Calculated properties

According to r²SCAN+rVV10, without spin-orbit coupling, at 300 K, KYS2 in R-3m has an electron density-of-states effective mass of 1.44 m_e and a hole density-of-states effective mass of 1.72 m_e.